Ge3 Ir1 La1 (space group I4mm, tetragonal) by r²SCAN → plasma frequency ω_p 3.8 eV, Fermi-surface rms of the electron group velocity 0.63 ×10⁶ m/s, total density of states at E_F (spin up + spin down) 0.28 per eV per atom, EPC constant λ 0.33, λ_tr 0.32, phonon energy ħω where cumulative λ_tr(ω) reaches λ_tr/2 14 meV
V2BC (space group Amm2), on the lattice of Ti2BC by PET-MAD-S 1.6 (machine-learned potential) → softest optical mode frequency at q = 0 (negative if unstable) 189.5 cm-1
Cr1 Cs1 O2 (space group Fd-3m, cubic) by PBEsol+DMFT → maximum long-time d-shell magnetic moment in the paramagnetic phase 2.688 Bohr magnetons, largest instantaneous d-shell magnetic moment 2.957 Bohr magnetons
Ag1 Ga1 Hg2 Te4 (space group I-4, tetragonal) by HSE → calculated direct band gap 0.51 eV
Sr6TiO8 (space group Fm-3m), interstitial Sr by r2SCAN with HSE06 band edges (remark: further charges may be stable) → zero-phonon transition energy for hole capture by the q = +1 defect 3.39 eV, Franck–Condon relaxation energy on hole trapping by the +1 charge state 1.18 eV, mean phonon energy E_ph for capture of a hole by the +1 charge state 55 meV, lower bound on the HR factor for hole capture at charge +1 21.5, classical NMP hole-capture barrier (initial charge state +1) 1.04 eV, photoluminescence peak energy for radiative recombination of a valence-band hole with the defect in charge state +1 2.21 eV
MgHfRhIn (space group P4mm) by r²SCAN → (ρλ)_max (worst transport axis) 27.7 ×10⁻¹⁶ Ω m², spin polarisation of the current -1 %
Ir2 Y2 Zn3 (space group C2/m, monoclinic) by r²SCAN → plasma energy 3.72 eV, v_F,rms 4.66 ×10⁵ m/s, resistivity–mean free path product (ρλ) 17.4 ×10⁻¹⁶ Ω m², minimum plasma frequency 3.41 eV, ħω_p (max) 4.12 eV, ρ × λ (best axis) 14.6 ×10⁻¹⁶ Ω m²
Al3 B1 P3 Sb1 (space group Pmm2, orthorhombic) by r2SCAN+D3(BJ) → density of states within about 0.4 eV of the Fermi energy 0.065 states/eV per atom
Ge2 In1 Pd8 (space group Immm, orthorhombic) by r²SCAN → net spin moment 0.0 μB per atom
Al3 Ta2 Zn3 (space group Pmmm, orthorhombic) by r²SCAN (remark: metallic, and in good metals electrons carry most of the heat) → B/G 1.57, longitudinal elastic wave velocity (v_l) 5.48 km s⁻¹, v_t 3.22 km s⁻¹, mean sound speed 3.57 km s⁻¹, T_Debye 430 K, amorphous limit of the lattice thermal conductivity 1.1 W/m-K
Cr1 Cu1 Ni2 (space group P4/mmm, tetragonal) by r²SCAN → hyperbolic spectral bandwidth Δ(ħω) 0.00 eV, avg. Im ε_inter for λ from 800 to 2500 nm 66
gallium nitride, Cd-vacancy pair (Cd_Ga–V_Ga) by r²SCAN (remark: Cd_Ga–v_Ga can rearrange into a lower defect) → association energy (Cd_Ga^-1 + V_Ga^-1 -> (Cd_Ga–V_Ga)^-2, positive if bound) -0.25 eV, association energy (Cd_Ga^-1 + V_Ga^-2 -> (Cd_Ga–V_Ga)^-3, positive if bound) -0.56 eV
ordered Cs1.5Rb0.5SeO3 (space group P-3m1, trigonal) by r2SCAN+rVV10 → shear elastic modulus 10 GPa, modulus of elasticity 27 GPa
Ru1 Te2 Ti6 (space group P-62m, hexagonal) by r²SCAN → formation energy -0.5 eV atom⁻¹
Mg2 O3 Zn1 (space group P-6m2, hexagonal), +2% biaxial strain in the (0001) plane by GW (G₀W₀@r2SCAN) → calculated smallest direct gap 4.568 eV
YSc3O6 (space group P21/m), interstitial H, in the growth that favours it most by r2SCAN with HSE06 band edges → midgap formation energy 0.61 eV
alpha-Al2O3 (space group R-3c), As on Al's site by r2SCAN with HSE06 band edges → zero-phonon line for electron capture in charge state +2 4.27 eV, structural relaxation energy after a defect of charge +2 captures an electron 2.06 eV, mean energy of the phonons coupled to electron capture by a center of charge +2 91 meV, lower bound on the Huang–Rhys factor S for electron capture in charge state +2 22.5, classical ΔE_b for nonradiative electron capture at charge +2 0.59 eV, emission maximum assuming radiative electron capture by a center of charge +2 2.21 eV
Fm-3m Co(111) on Fm-3m VH2(111) by r2SCAN+rVV10 → closest atomic contact across the interface 1.74 Å
Au3 Cu2 Pd2 (space group C2/m, monoclinic) by r²SCAN → ε″ (interband, 3 eV) 10, ε″ (interband, 5 eV) 5.1
SrPt2Al2 (space group I4/mmm) by r²SCAN → reflectivity at 450 nm 57 %, reflectivity at 550 nm 72 %, reflectivity at 633 nm 74 %, reflectivity at 650 nm 73 %
N1 Ni6 Pd2 (space group Fm-3m, cubic) by r²SCAN → formation energy 0.1 eV atom⁻¹
H9 Li2 Mg1 Ni3 (space group P-3m1, trigonal) by HSE → density of states within about 0.4 eV of the Fermi energy 0.106 states/eV per atom
GaBAs2 (space group P-4m2) by r²SCAN → softest optical mode frequency at q = 0 (negative if unstable) 123.3 cm-1, average lattice thermal conductivity at 300 K 57.49 W/m-K, κ_L perpendicular to c at 300 K 61.58 W/m-K, average lattice thermal conductivity of the isotopically pure crystal at 300 K 60.98 W/m-K
Co2 Ge1 La1 P1 (space group I4mm, tetragonal) by r²SCAN → shear elastic modulus 73.0 GPa, modulus of elasticity 180 GPa, Poisson's ratio 0.23, crystal density 7.33 g/cm³, bulk modulus (K) 107 GPa, universal elastic anisotropy (A_U) 0.84
Cl6 Cu1 Na1 Np1 (space group P-31c, trigonal) by r2SCAN+U+rVV10 → E_above_hull 16 meV/atom, crystal density 3.99 g/cm³, formation energy with SOC -1.789 eV atom⁻¹
orthorhombic OsP2 (010)/tetragonal SnO2 (100) by r2SCAN+rVV10 → work of separation 2.05 J/m^2, closest atomic contact across the interface 1.56 Å, interface dipole (ID) -0.900 eV
B2 Fe3 (space group P4/mbm, tetragonal) by r²SCAN → shear elastic modulus 159 GPa, modulus of elasticity 388 GPa, Poisson's ratio 0.22, crystal density 7.11 g/cm³, bulk modulus (K) 232 GPa, universal elastic anisotropy (A_U) 0.23
monoclinic SrAl4O7 (100) covered by monoclinic SrGa4O7 (100) by r2SCAN+rVV10 with HSE06 band edges → hole barrier from SrGa4O7 into SrAl4O7 -0.0437 eV, electron barrier from SrAl4O7 into SrGa4O7 -1.26 eV
NiRh4Pd (space group P4/mmm) by r2SCAN + SOC → spin magnetisation 0.48 T
fcc Pt (100)/trigonal Nd2O2S (01-11) by r2SCAN+rVV10 (remark: this method failed a lab check: work of separation) → work of separation 1.77 J/m^2
Ag2 Be1 I4 (space group I-42m, tetragonal) by HSE → calculated smallest direct gap 3.584 eV
In2 Mg3 Se6 (space group R3, rhombohedral) by r2SCAN + SOC → thermopower of the undoped material at 900 K assuming DOS-proportional scattering -828 μV/K